Simulation summary

ZrGa2 on 6H-SiC(000-1) | r²SCAN | γ_int: 1.97 J/m2
HgZnTe2 (space group Pna21), (100) surface, 11.5 Å film | PBEsol | conduction band minimum below the vacuum level: 4.11 eV
Ba3Sr2Au4 (space group C2/m) | r²SCAN | shortest Sr–Au bond length: 3.11 angstrom | shortest Ba–Au bond length: 3.29 angstrom
Hf4SnC2Bi (space group P-6m2), Ga substituting for Sn, 1 in 4 | r²SCAN | density of states within about 0.4 eV of the Fermi energy: 0.367 states/eV per atom
BaSrMgSbP (space group Cmc2_1, no. 36) | GW (G₀W₀@r2SCAN) | calculated Eg (direct): 1.73 eV | quasi-particle pole strength at the valence band top: 0.76 | quasiparticle renormalization factor Z at the CBM: 0.78 | calculated electronic band gap Eg with SOC included: 1.51 eV | calculated SOC-corrected minimum direct gap: 1.65 eV
Li2Pb2WO6 (space group P-3, no. 147) | HSE06 | calculated Eg (direct): 3.79 eV | calculated electronic band gap Eg with SOC included: 2.80 eV | calculated SOC-corrected minimum direct gap: 3.66 eV
Pnma Ca3SiO(001)/F-43m InSb(110) interface | r2SCAN+rVV10 with HSE06 band edges | valence band discontinuity ΔEv (positive if higher in Ca3SiO): 0.608 eV | conduction band discontinuity ΔEc (positive if higher in Ca3SiO): 1.07 eV
HgPbO3 (space group R3c, no. 161) | AM05 | cell volume per atom: 14.2 Å³ per atom
MnInBr2F (space group P4/mmm, no. 123) | HSE06 | largest unsigned sphere-projected magnetic moment among manganese sites: 4.07 μ_B
P6_3/mmc PdTe(0001)/I222 Ag2BaSnSe4(010) junction | r2SCAN+rVV10 | closest atomic contact across the interface: 2.45 angstrom | dipole-induced potential shift at the interface: -0.250 eV
Sr2ZnGe2O7 (space group P-42_1m, no. 113), hole carriers | HSE06 + spin-orbit coupling (remark: The holes are so heavy that they may hop rather than move in bands, which the calculation assumes) | thermoelectric power (TEP) at room temperature with doping of 1e+18 per cubic centimetre: 747 μV/K | thermoelectric power (TEP) at room temperature with doping of 1e+19 per cubic centimetre: 548 μV/K | thermoelectric power (TEP) at room temperature with doping of 1e+20 per cubic centimetre: 351 μV/K | thermoelectric power (TEP) at room temperature with doping of 1e+21 per cubic centimetre: 164 μV/K
Nb3Co2Si (space group Fd-3m) | r²SCAN | log-log slope of magnetic moment versus volume: 1.89 | bulk modulus of elasticity: 202 GPa